{"formula": "Pt5Cu6", "sg": "#1", "xc": "hybrid DFT (HSE06)", "DOS near E_F (about ±0.4 eV) [states/eV per atom]": 0.426}
{"formula": "SnP2Se6", "sg": "R3", "xc": "r2SCAN and r2SCAN+rVV10", "ω_LO,max [cm⁻¹]": 465}
{"formula": "Sr4Bi3", "sg": "I-43d", "case": "(310) surface, ending in half a plane of Sr over SrBi2", "xc": "r2SCAN+rVV10", "E_vac − E_F [eV]": 3.8}
{"formula": "ordered BeSn0.5Si0.5As2", "sg": "#82", "case": "Be(Si), at the allowed chemical potentials that minimize its formation energy", "xc": "r2SCAN with HSE06 band edges", "remark": "further charges may be stable", "defect formation energy with E_F halfway between the VBM and CBM [eV]": 0.23}
{"formula": "Mo3MnB4", "sg": "#6", "xc": "DFT (r2SCAN)", "Mo 4d partial density of states at the Fermi level per eV per Mo atom": 0.65, "Mn 3d partial density of states at the Fermi level per eV per Mn atom": 0.47, "B 2p partial density of states at the Fermi level per eV per B atom": 0.075}
{"formula": "Y3ZrAg2", "sg": "P4/mmm", "xc": "DFT (r2SCAN)", "magnetic moment [μ_B/atom]": 0.0}
{"formula": "Zr-Ir-Cu-Ta metallic glass (26 at.% Ir, 21 at.% Cu and 17 at.% Ta, balance Zr)", "xc": "DFT (r2SCAN)", "remark": "a learned potential made the glass", "material density [g/cm^3]": 11.9}
{"formula": "Nb2CrMn", "sg": "P4/mmm", "xc": "DFT (r2SCAN)", "mean atomic volume [Å³/atom]": 15}
{"formula": "KPu2F8", "sg": "C2/m", "xc": "r2SCAN+U", "plutonium site moment [μB]": 4.02}
{"formula": "AlNiPt2", "sg": "P4/mmm", "xc": "DFT (r2SCAN)", "a-axis lattice constant [Å]": 2.750, "lattice constant c [Å]": 3.580, "D_calc [g/cm^3]": 14.59, "nearest-neighbor distance averaged over all atoms [Å]": 2.643, "mean Ni–neighbor distance (12 nearest neighbors) [Å]": 2.679, "mean Al–neighbor distance (12 nearest neighbors) [Å]": 2.679}
{"formula": "Sc2MnNi3", "sg": "#194", "xc": "DFT (r2SCAN)", "incompressibility [GPa]": 129}
{"formula": "anti-K2NiF4-type Ca4Bi2O", "xc": "r2SCAN+SOC", "remark": "The undoped crystal's own electrons and holes change the coefficient by 10 μV/K or more up to 10¹⁸ per cm³ at 900 K, and the second set's often at heavier doping and lower temperature too. Those values hang on the gap, and on giving electrons and holes the same relaxation time. r2SCAN usually makes a gap too narrow. HSE06 gives these bands a gap of 0.87 eV", "equilibrium electron-hole pair density of the undoped crystal at 300 K [cm^-3]": 1.6e+13, "equilibrium electron-hole pair density of the undoped crystal at 600 K [cm^-3]": 2.9e+16, "equilibrium electron-hole pair density of the undoped crystal at 900 K [cm^-3]": 5.1e+17}
{"formula": "ordered In0.5Ga0.5", "sg": "#12", "xc": "DFT (r2SCAN)", "DOS at the Fermi level [per eV per atom]": 0.40}
{"formula": "TaSn3S2Se6", "sg": "#156", "case": "neutral S(Se) (site 5 of 6), 36-atom supercell, referenced to the pure elements", "xc": "rVV10", "E_form [eV]": -0.3}
{"formula": "CsScSn2Cl8", "sg": "P-3", "xc": "r2SCAN+rVV10", "energy above hull (E_hull) [meV/atom]": 41, "atomisation energy per atom [eV atom⁻¹]": 3.71, "D_calc [g/cm^3]": 3.30, "formation energy with SOC [eV atom⁻¹]": -1.833}
{"formula": "Ti3PtN", "sg": "#74", "xc": "DFT (r2SCAN)", "bare plasma frequency ω_pl [eV]": 2.32, "root mean square (RMS) electron velocity on the Fermi surface [×10⁵ m/s]": 2.35, "product of electrical resistivity ρ and carrier mean free path λ [×10⁻¹⁶ Ω m²]": 24.6, "ω_p,min [eV]": 1.96, "largest intraband plasma frequency [eV]": 2.65, "ρλ product along the best axis [×10⁻¹⁶ Ω m²]": 19.7}
{"formula": "La5Te5S", "sg": "#12", "xc": "r2SCAN+rVV10", "mean atoms-in-molecules (AIM) basin volume for La [Å3]": 24.1, "mean atoms-in-molecules (AIM) basin volume for Te [Å3]": 45.5, "mean atoms-in-molecules (AIM) basin volume for S [Å3]": 31.9}
{"formula": "Ba2Y(CO3)2F3", "sg": "#60", "xc": "r2SCAN shifted to the HSE06 gap", "threshold energy for direct absorption of 1 per micrometer [eV]": 7.74, "calculated onset energy in excess of the band gap E_g [eV]": 0.37, "threshold energy for direct absorption of 10 per micrometer [eV]": 8.18, "direct optical absorption coefficient α at λ = 589 nm [per μm]": 0.00, "ideal solar cell efficiency for a 0.5 μm thick absorber with direct absorption only [%]": 0.0}
{"formula": "Mg36FeIr17", "sg": "#123", "xc": "DFT (r2SCAN)", "shear modulus [GPa]": 50, "Young modulus [GPa]": 125}
{"formula": "Mo3B2", "sg": "#127", "xc": "DFT (r2SCAN)", "shear modulus [GPa]": 183, "Young modulus [GPa]": 461, "Poisson's ratio": 0.26, "D_calc [g/cm^3]": 9.05, "hydrostatic bulk modulus [GPa]": 315, "universal elastic anisotropy (A_U)": 0.05, "experiment": "density = 9.08 g/cm³ (X-ray density from lattice constants)"}
{"formula": "Cs2VCl5F", "sg": "#107", "xc": "r2SCAN+U+rVV10", "Cs 5p electron count per atom (filled states)": 6.0, "Cs 5p-band center vs. VBM (occupied states) [eV]": -6.09, "V 3d electron count per atom (filled states)": 3.0, "V 3d-band center vs. VBM (occupied states) [eV]": -2.68, "Cl 3p electron count per atom (filled states)": 5.5, "Cl 3p-band center vs. VBM (occupied states) [eV]": -1.63}
{"formula": "nickel (001)/β-silicon nitride-structured silicon nitride (10−10)", "xc": "r2SCAN+rVV10", "interfacial spacing d [Å]": 1.65}
{"formula": "CsSnBi", "sg": "#186", "xc": "r2SCAN+rVV10", "second-order elastic constant C11 [GPa]": 37.1, "second-order elastic constant C12 [GPa]": 17.6, "second-order elastic constant C13 [GPa]": 14.2, "second-order elastic constant C33 [GPa]": 36.5, "second-order elastic constant C44 [GPa]": 15.6}
{"formula": "Ba2CaIn2As4", "sg": "#12", "xc": "r2SCAN+rVV10", "incompressibility [GPa]": 44}
{"formula": "SrAg4F12", "sg": "Im-3m", "xc": "DFT (r2SCAN)", "electric field gradient (EFG) V_zz at silver nuclei [×10²¹ V/m²]": 0.99, "η_Q(Ag)": 0.00, "electric field gradient (EFG) V_zz at strontium nuclei [×10²¹ V/m²]": 0.00, "electric field gradient (EFG) V_zz at fluorine nuclei [×10²¹ V/m²]": 20.9, "η_Q(F)": 0.17}
{"formula": "La2NiAgZn", "sg": "#11", "xc": "DFT (r2SCAN)", "imaginary dielectric function ε_2 (interband only) at 3 eV": 11, "imaginary dielectric function ε_2 (interband only) at 5 eV": 5.3}
{"formula": "huntite-type NdGa3(BO3)4", "xc": "DFT (r2SCAN)", "shear modulus [GPa]": 64.8, "Young modulus [GPa]": 175, "Poisson's ratio": 0.35, "D_calc [g/cm^3]": 4.99, "hydrostatic bulk modulus [GPa]": 183, "universal elastic anisotropy (A_U)": 0.82}
{"formula": "LiMgCd6", "sg": "P-6m2", "xc": "DFT (r2SCAN)", "mean atoms-in-molecules (AIM) basin volume for Li [Å3]": 3.9, "mean atoms-in-molecules (AIM) basin volume for Mg [Å3]": 6.9, "mean atoms-in-molecules (AIM) basin volume for Cd [Å3]": 25.3}
{"formula": "RbNa2SbO4", "sg": "I-42m", "case": "+1% biaxial strain in the (001) plane", "xc": "r2SCAN+D3(BJ)", "total energy per atom referenced to zero strain [meV/atom]": 1.036, "average in-plane normal stress (+ tensile, − compressive) [GPa]": 0.999}
{"formula": "monoclinic Ni3Sn4 (100)/orthorhombic Sr2PdO3 (001) stack", "xc": "r2SCAN+rVV10 with HSE06 band edges", "remark": "this method failed a lab check: a barrier's change between two metals on one substrate", "Schottky barrier height for electrons [eV]": 0.469, "Schottky barrier height for holes [eV]": 1.56}
{"formula": "ordered Hg0.75Zn0.25S", "sg": "#215", "case": "Li(Zn), at the allowed chemical potentials that minimize its formation energy", "xc": "r2SCAN+rVV10 with HSE06 band edges", "formation energy (charge +3, Fermi level at VBM) [eV]": 1.59, "formation energy (charge +2, Fermi level at VBM) [eV]": 1.04, "formation energy (charge +1, Fermi level at VBM) [eV]": 0.68, "formation energy (charge -1, Fermi level at VBM) [eV]": 0.96}
{"formula": "1T-VSe2", "sg": "#164", "xc": "r2SCAN+rVV10", "mean net atomic charge of V from Bader analysis [e]": 1.40, "mean net atomic charge of Se from Bader analysis [e]": -0.70}